Computed values

r²SCAN + spin-orbit coupling predicts that electrons in NaI·2H2O in P-1, triclinic has a max. power factor/τ (T = 300 K) of 2.6 ×10¹⁰ W/(m K² s), a max. power factor/τ (T = 600 K) of 7.1 ×10¹⁰ W/(m K² s) and a max. power factor/τ (T = 900 K) of 13 ×10¹⁰ W/(m K² s). DFT (r2SCAN) predicts that Ag2Ga5 in C2/m, monoclinic has an ε″ (interband, 3 eV) of 12 and an ε″ (interband, 5 eV) of 2.8. r²SCAN+rVV10 gives Ag2BiSbTe4 in P2/m, monoclinic a Sb 5s-band center vs. E_F (occupied states) of -9.05 eV, a Sb 5p PDOS per atom integrated over occupied states of 2.7, a Te 5s PDOS per atom integrated over occupied states of 1.9, a Te 5s-band center vs. E_F (occupied states) of -11.37 eV, a Te 5p PDOS per atom integrated over occupied states of 4.5 and a Te 5p-band center vs. E_F (occupied states) of -2.97 eV. DFT (r2SCAN) gives CaIrPdGe2 in I-4m2, tetragonal a shear modulus μ of 38.5 GPa, a Young modulus of 103 GPa, a Poisson's coefficient ν of 0.34, a density of 8.80 g/cc, a bulk modulus of elasticity of 106 GPa and a Ranganathan–Ostoja-Starzewski anisotropy index of 0.94. DFT (r2SCAN) gives CoRu3Ga4 in P4/mmm, tetragonal (remark: With all its spins parallel, the crystal lies 14 meV per spin above this order in r2SCAN, which is far less than in the model. So its spins don't follow the model, and none of these values can be relied on) an average Co spin magnetic moment within the atomic sphere of 0.90 Bohr magnetons. strained cells' levels (r²SCAN, without spin-orbit coupling) gives Bi2SeS2 in R-3m, rhombohedral a valence-band deformation potential of 3.2 eV. DFT (r2SCAN) gives Ag3Al2F9 in R-3c, rhombohedral an in-plane (ab) hole effective mass of 12 m₀. DFT (r2SCAN) gives Cu2SO3 in P21/c (+1.6% biaxial strain in the (010) plane, other dimensions held) an optical absorption threshold at 10 per micron of 2.567 eV, a reflectivity R(λ = 589 nm) of 20.32 %, a real part of the complex refractive index at 589 nm of 2.635, an optical constant k at λ = 589 nm of 0.120, a real part of the complex refractive index at 193 nm of 1.802 and an optical constant k at λ = 193 nm of 0.771. r²SCAN+U gives NaNiIrO4 in Imma a Ni quadrupolar coupling constant C_Q (absolute value) of 11.2 MHz and a highest nuclear quadrupole resonance frequency of nickel of 5.85 MHz. DFT (r2SCAN) predicts that theta-alumina has an average electron effective mass of 0.40 m₀. r²SCAN+rVV10, without spin-orbit coupling, over all directions gives orthorhombic GeS2 in Fdd2 an average electron effective mass of 1.87 m₀. DFT (r2SCAN) gives Ca3In2Ge4 in C2/m a CIELAB lightness of 78, a CIELAB a* of 3, a CIELAB b* of -2 and a C*_ab of 3. DFT (PBEsol) gives Al4P2AsSb in Amm2, orthorhombic a minimum optical phonon frequency ω_min at the Γ point (imaginary modes negative) of 54.38 cm⁻¹. MGGAC predicts that CaSc2SnO6 in R3 has a directional harmonic mean hole mass ⟨1/m_h*⟩⁻¹ of 2.896 m₀. r²SCAN+U gives BiCoO(AsO4) in P-1 (at 600 K) a frequency ω at which the normalized cumulative κ_L reaches 50% of 39 cm⁻¹ and a frequency ω at which the normalized cumulative κ_L reaches 90% of 170 cm⁻¹. DFT (r2SCAN) gives V3CP in Cmcm, orthorhombic a phonon free energy at 50 K of 63 meV per atom, a phonon free energy at 100 K of 62 meV per atom, a phonon free energy at 200 K of 55 meV per atom, a phonon free energy at 298 K of 39 meV per atom, a phonon free energy at 600 K of -45 meV per atom and a phonon free energy at 1000 K of -213 meV per atom. DFT (r2SCAN) predicts that half-Heusler YPdSb in F-43m, cubic (T = 300 K) has a Λ_median of heat-carrying phonons of 28 nm, a thermal-conductivity-weighted median phonon group velocity of 2.2 km/s and a median lifetime of heat-carrying phonons of 11 ps. r²SCAN+U gives TlNiPuF6 in P-31c, trigonal a V_zz at the Tl nucleus of -2.25 ×10²¹ V/m², an EFG asymmetry parameter η at the Tl site of 0.42, a V_zz at the Ni nucleus of 0.31 ×10²¹ V/m², an EFG asymmetry parameter η at the Ni site of 0.02, a Ni quadrupolar coupling constant C_Q (absolute value) of 1.22 MHz and a highest nuclear quadrupole resonance frequency of nickel of 0.610 MHz. DFT-LDA gives HfVSn3S10 in P3m1 a maximum local spin moment of 1.174 Bohr magnetons. DFT (r2SCAN) predicts that La2GeSi in Pmc21, orthorhombic has a mean net atomic charge of La from Bader analysis of 1.23 e, a mean net atomic charge of Ge from Bader analysis of -1.27 e and a mean net atomic charge of Si from Bader analysis of -1.19 e. r²SCAN+U+rVV10 predicts that Ti3TeCl7 in P3m1 has an effective density of states at the valence band edge at 300 K of 1.6e+20 per cm³, an energy separation to the next valence band of the same spin of 0.03 eV and a magnitude of the VBM offset between spin channels of 0.79 eV. r²SCAN shifted to the HSE06 gap gives Ba2RhH5 in I4mm a calculated excess of the optical onset over the energy gap of 0.11 eV and a threshold energy for direct absorption of 10 per micrometer of 1.12 eV. DFT (r2SCAN) gives tungsten trioxide (WO3) in P-421m, tetragonal a minimum optical phonon frequency ω_min at the Γ point (imaginary modes negative) of -54.18 cm⁻¹. r²SCAN+rVV10 predicts that BaCaHgP2 in Cmc21, orthorhombic has a c-axis electron effective mass of 0.24 m₀, an electron effective mass along b of 0.25 m₀ and a conduction-band effective mass along a of 0.27 m₀. r²SCAN+rVV10 gives Cs2ThIBr5 in I4mm, tetragonal a formation energy of -2.00 eV/atom. DFT (r2SCAN) gives PdAuIn2 in P-3m1 a Pd–Au nearest-neighbor distance of 2.74 Å and a Pd–In nearest-neighbor distance of 2.76 Å. r²SCAN with HSE06 band edges gives Si replacing B (SiB) in Ba2Mg(BO3)2 in R-3m, rhombohedral a number of singly occupied orbitals in the +1 charge state of 0.00, a number of singly occupied orbitals in the 0 charge state of 1 and a number of singly occupied orbitals in the -1 charge state of 0.00. hybrid DFT (HSE06) gives the In0.5Al0.5P/In0.5Ga0.5P(001) heterostructure with an interfacial P atom replaced by As (1.55×10¹⁴/cm²) an interface segregation energy with respect to a bulk-like site in In0.5Ga0.5P of 0.00 eV, an interface segregation energy with respect to a bulk-like site in In0.5Al0.5P of -0.05 eV, a partitioning energy (bulk In0.5Al0.5P minus bulk In0.5Ga0.5P) of 0.05 eV and a change in the band discontinuities ΔE_v and ΔE_c (In0.5Al0.5P minus In0.5Ga0.5P) of 0.00 eV. DFT (PBEsol) predicts that Ta2SiP3 in P-4m2, tetragonal (constrained to the Hf2SiP3 lattice) has an electronic density of states near the Fermi level (within about 0.2 eV) of 0.307 states/eV per atom, a polarization-averaged intraband plasma energy of 3.441 eV, a bare in-plane plasma frequency ω_p,ab of 3.946 eV, a ħω_p,c of 2.092 eV, a ρ × λ (directional average) of 21.98 10⁻¹⁶ Ω m² and an in-plane ρλ product of 17.17 10⁻¹⁶ Ω m². DFT (r2SCAN) gives HoTlS2 in R-3m, rhombohedral (remark: not the ground state) a calculated band-gap energy of 0.61 eV. In experiments on unstrained GeBi2Te4 (R-3m), the band gap is 0.18 eV. hybrid DFT (HSE06) gives GeBi2Te4 in R-3m, rhombohedral (uniaxial strain ε = -0.75% along [1-100]) a calculated minimum direct band gap of 1.066 eV. r²SCAN+rVV10 predicts that a film of trigonal V6C5 (0001) on orthorhombic SrCO3 (100) has a closest atomic contact across the interface of 2.10 Å and a potential step due to the interface dipole of 2.16 eV.